DFT results

Formula & Space group & Case & Theory & Result \\
\hline
Bi(HSeO$_{3}$)(SeO$_{3}$) & Cc & - & r²SCAN+rVV10 and r²SCAN & largest longitudinal e 0.86 C/m²; largest longitudinal d 9.6 pC/N; largest shear d 11.5 pC/N; size of hydrostatic d 8.4 pC/N; largest longitudinal g 84.9 mV m/N; largest thickness coupling k2 8.2 % \\
LaCuNb$_{2}$O$_{7}$Br & P4/mmm & - & r²SCAN+U & field gradient Vzz (La) 3.06 ×10²¹ V/m²; field gradient's asymmetry (La) 0.00; quadrupole coupling size (La) 15.3 MHz; highest NQR line (La) 3.27 MHz; field gradient Vzz (Cu) 11.5 ×10²¹ V/m²; field gradient's asymmetry (Cu) 0.04 \\
intermetallic La$_{12}$Co$_{6}$Al & Im$\bar{3}$ & - & r²SCAN & mean Bader charge (La) 0.85 e; mean Bader charge (Co) -1.31 e; mean Bader charge (Al) -1.71 e \\
Zr$_{4}$C$_{2}$Se & R$\bar{3}$m & - & r²SCAN & resistivity times mean free path along worst axis 138 ×10⁻¹⁶ Ω m²; spin polarisation of current 24 % \\
intermetallic Ba$_{2}$Au$_{4}$ZnSn$_{3}$ & P$\bar{4}$m2 & - & r²SCAN & states at the Fermi level 0.41 per eV per atom \\
LaNiBi & F-43m & - & BLYP & volume 27.2 Å³/atom \\
Ta6Nb5Al & Immm & - & r²SCAN & unscreened plasma energy of free electrons 3.26 eV; least unscreened plasma energy over polarisations 2.75 eV; lowest plasmon 21.11 eV; plasmonic quality −ε1/ε2 at 633 nm 0.61; sunlight absorbed by an opaque piece 32 %; daylight through a 10 nm film 28 % \\
intermetallic La$_{3}$Au$_{4}$Zn$_{7}$ & C2/m & - & r²SCAN & interband ε2 (0.5 eV) 104; interband ε2 (0.75 eV) 68; interband ε2 (1 eV) 49; interband ε2 (1.25 eV) 33; interband ε2 (1.5 eV) 26; interband ε2 (2 eV) 19 \\
RbCu3TeSe & P3m1 & - & MACE-MPA-0 (machine-learned potential) & shear modulus (Hill average) 7.43 GPa; Young's modulus (Hill average) 19.54 GPa; elastic constant C11 29.83 GPa; elastic constant C12 11.38 GPa; elastic constant C13 12.40 GPa; elastic constant C33 26.47 GPa \\
ordered Ga$_{0.5}$Al$_{0.5}$Sb (1 1 0) surface & Pca2$_{1}$ & 10.6 Å slab & optB88-vdW & surface electron affinity 4.09 eV \\
intermetallic Ag$_{7}$In$_{2}$Ga$_{2}$ & C2/m & - & r²SCAN & nearest neighbours (Ga–Ga) 2.52 Å; nearest neighbours (Ag–Ga) 2.59 Å; nearest neighbours (Ag–Ag) 2.78 Å; nearest neighbours (Ag–In) 2.90 Å \\
MnAsSe$_{4}$ & C2/m & - & r²SCAN+rVV10 & energy of formation -0.35 eV/atom \\
NaMnIn$_{2}$Cl$_{5}$ (sodium manganese indium chloride) & Cmc2$_{1}$ & - & r²SCAN+U+rVV10 & band centre from the valence band top (filled shells, Cl 3p) -3.10 eV \\
Y2VRu3 & P63/mmc & - & r²SCAN & highest phonon energy 33 meV \\
Nb2SeS3 & P3m1 & - & r²SCAN+rVV10 & bulk modulus 50 GPa \\
Nb$_{2}$Cr$_{2}$C$_{3}$ (niobium chromium carbide) & C2/m & - & GGA-PBEsol & calculated band gap 0.00 eV \\